DFT results

Bi1 O4 Sc1 in Cmmm, #65, interstitial Bi, atomic chemical potentials pinned by the products of host decomposition / r2SCAN with HSE06 band edges / defect formation energy at the valence band maximum (q = +4): -1.45 eV / defect formation energy at the valence band maximum (q = +3): -0.58 eV / defect formation energy at the valence band maximum (q = +2): 1.05 eV / defect formation energy at the valence band maximum (q = +1): 2.75 eV / defect formation energy at the valence band maximum (q = 0): 4.49 eV / defect formation energy at the valence band maximum (q = -1): 7.01 eV
SrSbS2F in P-1, Sb on Sr's site, site 2i at 0.23 0.48 0.11, in the growth that favours it most / r2SCAN+rVV10 with HSE06 band edges / defect formation energy at the valence band maximum (q = +1): -0.27 eV / defect formation energy at the valence band maximum (q = -1): 3.00 eV
ordered In0.75Ga0.25P in P-43m, #215, Si at the Ga position, optimal growth conditions for forming the defect / r2SCAN with HSE06 band edges / defect formation energy at the valence band maximum (q = +1): -0.76 eV / defect formation energy at the valence band maximum (q = 0): 0.80 eV
lithium niobate-type magnesium metatitanate, Al at the Ti position, optimal growth conditions for forming the defect / r2SCAN with HSE06 band edges (remark: further charges may be stable) / defect formation energy at the valence band maximum (q = 0): 1.91 eV / defect formation energy at the valence band maximum (q = -1): 3.23 eV
Ca2 Ge1 N4 Si1 in I-4, #82, Ca on the Ge site, atomic chemical potentials pinned by the products of host decomposition / r2SCAN with HSE06 band edges / defect formation energy at the valence band maximum (q = -2): 8.32 eV
Al1 Pd2 Sb1 Ti2 in I-42d, #122, Se at the Sb position, optimal growth conditions for forming the defect / r2SCAN with HSE06 band edges (remark: further charges may be stable) / defect formation energy at the valence band maximum (q = +1): 1.13 eV / defect formation energy at the valence band maximum (q = 0): 1.98 eV
Ba1 F1 P1 Zn1 in P4/nmm, #129, Er at the Ba position, optimal growth conditions for forming the defect / r2SCAN with HSE06 band edges (remark: further charges may be stable) / defect formation energy at the valence band maximum (q = +1): -0.17 eV / defect formation energy at the valence band maximum (q = 0): 1.04 eV
Li8 Nb7 O24 Ta1 in R3, #146, Ta vacancy, optimal growth conditions for forming the defect / r2SCAN with HSE06 band edges (remark: further charges may be stable) / defect formation energy at the valence band maximum (q = +3): 2.10 eV / defect formation energy at the valence band maximum (q = +2): 3.39 eV / defect formation energy at the valence band maximum (q = +1): 5.13 eV / defect formation energy at the valence band maximum (q = 0): 6.29 eV / defect formation energy at the valence band maximum (q = -1): 8.87 eV / defect formation energy at the valence band maximum (q = -2): 11.59 eV
Al1 Mn1 Si1 in I4mm, #107, Al vacancy, optimal growth conditions for forming the defect / r2SCAN with HSE06 band edges / defect formation energy at the valence band maximum (q = 0): 5.23 eV / defect formation energy at the valence band maximum (q = -1): 5.24 eV / defect formation energy at the valence band maximum (q = -2): 5.28 eV / defect formation energy at the valence band maximum (q = -3): 5.36 eV
disilicon dinitride oxide (Si2ON2) in Cmc21, #36, B at the N position, optimal growth conditions for forming the defect / r2SCAN with HSE06 band edges (remark: further charges may be stable) / defect formation energy at the valence band maximum (q = +2): 2.41 eV / defect formation energy at the valence band maximum (q = +1): 3.00 eV / defect formation energy at the valence band maximum (q = 0): 3.65 eV / defect formation energy at the valence band maximum (q = -1): 6.80 eV / defect formation energy at the valence band maximum (q = -2): 11.99 eV
Pt1 Sb1 Tm1 in F-43m, #216, Tm vacancy, optimal growth conditions for forming the defect / r2SCAN with HSE06 band edges / defect formation energy at the valence band maximum (q = 0): 1.86 eV / defect formation energy at the valence band maximum (q = -1): 1.87 eV / defect formation energy at the valence band maximum (q = -2): 1.93 eV / defect formation energy at the valence band maximum (q = -3): 2.06 eV
ordered BaSe0.5S0.5 in R-3m, #166, La at the Ba position, optimal growth conditions for forming the defect / r2SCAN+rVV10 with HSE06 band edges (remark: further charges may be stable) / defect formation energy at the valence band maximum (q = +1): -2.43 eV / defect formation energy at the valence band maximum (q = 0): 0.43 eV
Ba3In2P4 in C2/c, In on P's site, site 8f at 0.12 0.33 0.03, in the growth that favours it most / r2SCAN+rVV10 with HSE06 band edges (remark: further charges may be stable) / defect formation energy at the valence band maximum (q = +4): 1.39 eV / defect formation energy at the valence band maximum (q = +3): 1.65 eV / defect formation energy at the valence band maximum (q = +2): 1.53 eV / defect formation energy at the valence band maximum (q = +1): 1.66 eV / defect formation energy at the valence band maximum (q = 0): 2.12 eV / defect formation energy at the valence band maximum (q = -1): 2.91 eV
Mg4 Se6 Sn1 in Cc, #9, Sb at the Sn position, optimal growth conditions for forming the defect / r2SCAN+rVV10 with HSE06 band edges (remark: further charges may be stable) / defect formation energy at the valence band maximum (q = +1): -0.85 eV / defect formation energy at the valence band maximum (q = 0): 0.97 eV / defect formation energy at the valence band maximum (q = -1): 2.77 eV
O2 Sc1 Se1 Y1 in P21/m, #11, Se vacancy, optimal growth conditions for forming the defect / r2SCAN with HSE06 band edges (remark: further charges may be stable) / defect formation energy at the valence band maximum (q = +2): -1.62 eV / defect formation energy at the valence band maximum (q = +1): -0.02 eV / defect formation energy at the valence band maximum (q = 0): 2.33 eV
Al2 P4 Sr3 in C2/c, #15, interstitial Sr, optimal growth conditions for forming the defect / r2SCAN with HSE06 band edges / defect formation energy at the valence band maximum (q = +2): 0.79 eV